Calculated properties

We ran r²SCAN+rVV10 on BaGdCuSe$_3$ (Cmcm) (absolute temperature 600 K) and found that its lattice contribution to the thermal conductivity is 1.0 W/m·K, its lattice contribution to thermal conductivity in the isotopically pure limit is 1.0 W/m·K, its lattice thermal conductivity at a crystallite size of 100 nm is 0.87 W/m·K, its thermal diffusivity due to phonons is 0.64 mm²/s, its isochoric volumetric heat capacity is 1.59 MJ/(m³ K) and its heat-capacity-weighted anharmonic linewidth (% of frequency) is 6.2.
We ran hybrid DFT (HSE06) on BaAgAlF6 (P312) and found that its theoretical minimum direct band gap is 5.115 eV and its median ħω of optical transitions is 16.57 eV.
When antisite W on the Ca sublattice in CaWO$_4$ (I4$_1$/a) is calculated with hybrid DFT (HSE06), the transition level (4+/3+) above E$_v$ is 1.42 eV, the transition level (4+/3+) below E$_c$ is 4.27 eV, the triple donor level (3+/2+) above E$_v$ is 2.81 eV, the triple donor level (3+/2+) below E$_c$ is 2.88 eV, the double donor level (2+/+) above E$_v$ is 4.10 eV and the double donor level (2+/+) below E$_c$ is 1.59 eV.
When ordered Mo$_{0.5}$W$_{0.5}$C (P$\bar{1}$) is calculated with optB86b-vdW, the theoretical E$_g$ is 0.00 eV. In experiments on Mo0.5W0.5C (hexagonal, P-6m2), the band gap is 0 eV (a metal, no gap).